GGA-PBEsol run on Hg2PoTe (P4/mmm, no. 123) finished: unit cell volume (4 atoms) = 112.7 Å³, volume per atom = 28.18 Å³
PET-OMAD-S (machine-learned potential) run on MoCrO6 (P4mm, no. 99) finished: unit cell volume (8 atoms) = 108.8 Å³
rev-vdW-DF2 run on V8SeS3 (I4mm, no. 107) finished: unit cell volume = 349.7 Å³, number of formula units Z = 2, volume per atom = 14.57 Å³
GGA-PBEsol run on KNaTaNbO6 (F-43m) finished: unit cell volume = 499.6 Å³, number of atoms in the cell = 40
r²SCAN run on MgNb3Fe8 (R3m) finished: unit cell volume (hexagonal axes) = 489.6 Å³, number of formula units Z = 3, volume per atom = 13.60 Å³
SevenNet-0 (machine-learned potential) run on Mn4CoCu7Al4 (P-43m) finished: unit cell volume (Z = 1) = 206.0 Å³
r²SCAN+rVV10 run on AuGaO3 (Pmma) finished: unit cell volume = 129.8 Å³, number of formula units Z = 2
AM05 run on Zn2Pt2Ba (I4/mmm, no. 139) finished: unit cell volume = 204.0 Å³, number of formula units Z = 2, volume per atom = 20.40 Å³